DFT results

According to PBEsol+DMFT at 600 K with a fixed double counting, paramagnetic, orthorhombic Y3Fe2Si3 (Cmcm, no. 63) has a paramagnet's gap by DMFT of 0.0 eV, a mass enhancement by DMFT of 1.52, an electronic heat capacity coefficient γ by DMFT, per formula unit of 16.3 mJ/(mol K²), a largest instantaneous local moment along one axis by DMFT of 1.95 μB and a paramagnet's largest lasting local moment along one axis by DMFT of 0.69 μB.
According to r²SCAN+DMFT at 600 K, paramagnetic, tetragonal Mn2Ti5N8 (I4/mmm, no. 139) (double counting: following, bands: r2scan, kelvin: 600) has a paramagnet's gap by DMFT of 0.0 eV.
At the r²SCAN+DMFT at 600 K with a fixed double counting, paramagnetic level, cubic Hf2MnIr (Fm-3m, no. 225) (double counting: fixed, bands: r2scan, kelvin: 600) shows a paramagnet's gap by DMFT of 0.0 eV, a mass enhancement by DMFT of 1.08, an electronic heat capacity coefficient γ by DMFT, per formula unit of 1.6 mJ/(mol K²), a lasting local moment by DMFT of 0.06 μB and a largest instantaneous local moment along one axis by DMFT of 1.58 μB.
According to PBEsol+DMFT at 600 K with a fixed double counting, paramagnetic, Hf3Fe3Ga2Si (P-62m) (double counting: fixed, bands: pbesol, kelvin: 600) has a paramagnet's gap by DMFT of 0.0 eV, a mass enhancement by DMFT of 1.91, an electronic heat capacity coefficient γ by DMFT, per formula unit of 31.0 mJ/(mol K²), a paramagnet's largest lasting local moment along one axis by DMFT of 0.70 μB and a largest instantaneous local moment along one axis by DMFT of 1.89 μB.
At the PBEsol+DMFT at 600 K with J = 0.2 eV, paramagnetic level, hexagonal Mg4Ti3VN8 (P6_3/mmc, no. 194) (j: 0.2, double counting: following, bands: pbesol, kelvin: 600) shows a paramagnet's gap by DMFT of 0.0 eV, a mass enhancement by DMFT of 1.39, an electronic heat capacity coefficient γ by DMFT, per formula unit of 12.8 mJ/(mol K²), a paramagnet's largest lasting local moment along one axis by DMFT of 0.33 μB and a largest instantaneous local moment along one axis by DMFT of 1.58 μB.
According to PBEsol+DMFT at 600 K with a fixed double counting, paramagnetic, hexagonal TiCrGe (P-62m, no. 189) (double counting: fixed, kelvin: 600) has a paramagnet's gap by DMFT of 0.0 eV, a mass enhancement by DMFT of 2.70, an electronic heat capacity coefficient γ by DMFT, per formula unit of 43.6 mJ/(mol K²), a lasting local moment by DMFT of 1.70 μB and an instantaneous local moment by DMFT of 2.61 μB.
At the PBEsol+DMFT at 600 K with a fixed double counting, paramagnetic level, CoNi6Ga (P4/mmm) shows a paramagnet's gap by DMFT of 0.0 eV, a mass enhancement by DMFT of 2.45, an electronic heat capacity coefficient γ by DMFT, per formula unit of 137.8 mJ/(mol K²), a largest instantaneous local moment along one axis by DMFT of 1.79 μB and a paramagnet's largest lasting local moment along one axis by DMFT of 1.36 μB.
According to r²SCAN+DMFT at 600 K with a fixed double counting, paramagnetic, CoBe3 (I4/mmm) has a paramagnet's gap by DMFT of 0.0 eV, a mass enhancement by DMFT of 1.47, an electronic heat capacity coefficient γ by DMFT, per formula unit of 4.8 mJ/(mol K²), a largest instantaneous local moment along one axis by DMFT of 1.23 μB and a paramagnet's largest lasting local moment along one axis by DMFT of 0.22 μB.
At the r²SCAN+DMFT at 600 K, paramagnetic level, hexagonal Nb2VN3 (P-6m2, no. 187) (double counting: following, bands: r2scan, kelvin: 600) shows a paramagnet's gap by DMFT of 0.0 eV, a paramagnet's largest lasting local moment along one axis by DMFT of 0.78 μB and a largest instantaneous local moment along one axis by DMFT of 1.86 μB.
At the PBEsol+DMFT at 600 K with a fixed double counting, paramagnetic level, B2 FeCo shows a paramagnet's gap by DMFT of 0.0 eV, a largest instantaneous local moment along one axis by DMFT of 2.67 μB and a lasting local moment by DMFT of 2.40 μB. When FeCo (phase not stated) is measured, the band gap is 0 eV (metallic, no gap).
At the r²SCAN+DMFT at 600 K with J = 0.4 eV and a fixed double counting, paramagnetic level, cubic V4MnCo3 (Im-3m, no. 229) (j: 0.4, double counting: fixed, bands: r2scan, kelvin: 600) shows a paramagnet's gap by DMFT of 0.0 eV, a mass enhancement by DMFT of 1.50, an electronic heat capacity coefficient γ by DMFT, per formula unit of 69.3 mJ/(mol K²), a paramagnet's largest lasting local moment along one axis by DMFT of 0.42 μB and a largest instantaneous local moment along one axis by DMFT of 1.75 μB.
At the r²SCAN+DMFT at 600 K with a fixed double counting, paramagnetic level, triclinic Li2Mn2GaTe5 (P1, no. 1) (double counting: fixed, kelvin: 600) shows a paramagnet's gap by DMFT of 0.0 eV, a paramagnet's largest lasting local moment along one axis by DMFT of 4.31 μB and a largest instantaneous local moment along one axis by DMFT of 4.38 μB.
According to r²SCAN+DMFT at 600 K with a fixed double counting, paramagnetic, orthorhombic LaTh2Mn3C6 (Amm2, no. 38) (double counting: fixed, bands: r2scan, kelvin: 600) has a paramagnet's gap by DMFT of 0.0 eV, a paramagnet's largest lasting local moment along one axis by DMFT of 1.31 μB and a largest instantaneous local moment along one axis by DMFT of 2.29 μB.
According to r²SCAN+DMFT at 600 K with a fixed double counting, paramagnetic, Mn3Al2B2 (Cmmm) has a paramagnet's gap by DMFT of 0.0 eV and a largest instantaneous local moment along one axis by DMFT of 2.40 μB.
According to PBEsol+DMFT at 600 K with a fixed double counting, paramagnetic, cubic Co3Sn7 (Im-3m, no. 229) has a paramagnet's gap by DMFT of 0.0 eV, a mass enhancement by DMFT of 1.21, an electronic heat capacity coefficient γ by DMFT, per formula unit of 13.8 mJ/(mol K²), a largest instantaneous local moment along one axis by DMFT of 1.38 μB and a paramagnet's largest lasting local moment along one axis by DMFT of 0.10 μB.
According to PBEsol+DMFT at 600 K with a fixed double counting, paramagnetic, Ti2V5Al (P4/mmm) (double counting: fixed, bands: pbesol, kelvin: 600) has a paramagnet's gap by DMFT of 0.0 eV, a mass enhancement by DMFT of 1.55, an electronic heat capacity coefficient γ by DMFT, per formula unit of 55.8 mJ/(mol K²), a paramagnet's largest lasting local moment along one axis by DMFT of 0.76 μB and a largest instantaneous local moment along one axis by DMFT of 2.11 μB.